1. HgTe2Zn in Cm, mobile holes (h⁺): HSE06 + SOC S (900 K, doping 1e+18 cm⁻³) 505 μV/K, S (900 K, doping 1e+19 cm⁻³) 392 μV/K, S (900 K, doping 1e+20 cm⁻³) 212 μV/K, S (900 K, doping 1e+21 cm⁻³) 75 μV/K
2. AuSbTe in C2/c, n-type conduction: HSE06 + SOC S (900 K, doping 1e+18 cm⁻³) -87 μV/K, S (900 K, doping 1e+19 cm⁻³) -150 μV/K, S (900 K, doping 1e+20 cm⁻³) -229 μV/K, S (900 K, doping 1e+21 cm⁻³) -86 μV/K
3. Ba5TeS4 in C2/m, holes: HSE06 + SOC S (900 K, doping 1e+18 cm⁻³) 666 μV/K, S (900 K, doping 1e+19 cm⁻³) 468 μV/K, S (900 K, doping 1e+20 cm⁻³) 271 μV/K, S (900 K, doping 1e+21 cm⁻³) 88 μV/K
4. Mg3SSe2 in Cc, mobile holes (h⁺): r2SCAN + SOC S (900 K, doping 1e+18 cm⁻³) 779 μV/K, S (900 K, doping 1e+19 cm⁻³) 581 μV/K, S (900 K, doping 1e+20 cm⁻³) 383 μV/K, S (900 K, doping 1e+21 cm⁻³) 191 μV/K
5. wurtzite-kesterite Ag2S4SiZn, mobile holes (h⁺): r2SCAN + SOC S (900 K, doping 1e+18 cm⁻³) 780 μV/K, S (900 K, doping 1e+19 cm⁻³) 582 μV/K, S (900 K, doping 1e+20 cm⁻³) 387 μV/K, S (900 K, doping 1e+21 cm⁻³) 207 μV/K
6. Zn4P6ON12 in I-43m, electrons: r2SCAN + SOC S (900 K, doping 1e+18 cm⁻³) -697 μV/K, S (900 K, doping 1e+19 cm⁻³) -499 μV/K, S (900 K, doping 1e+20 cm⁻³) -301 μV/K, S (900 K, doping 1e+21 cm⁻³) -106 μV/K
7. CdCu2GeSSe3 in Cm, n-type conduction: r2SCAN + SOC (remark: The undoped crystal's own electrons and holes change the coefficient by 10 μV/K or more up to 10¹⁸ per cm³ at 600 K and up to 10¹⁹ at 900 K, and the second set's often at heavier doping and lower temperature too. Those values hang on the gap, and on giving electrons and holes the same relaxation time. r2SCAN usually makes a gap too narrow. HSE06 gives these bands a gap of 0.97 eV) S (900 K, doping 1e+18 cm⁻³) -126 μV/K, S (900 K, doping 1e+19 cm⁻³) -154 μV/K, S (900 K, doping 1e+20 cm⁻³) -115 μV/K
8. B2CaGeO6 in R-3, n-type conduction: r2SCAN + SOC S (900 K, doping 1e+18 cm⁻³) -704 μV/K, S (900 K, doping 1e+19 cm⁻³) -506 μV/K, S (900 K, doping 1e+20 cm⁻³) -309 μV/K, S (900 K, doping 1e+21 cm⁻³) -121 μV/K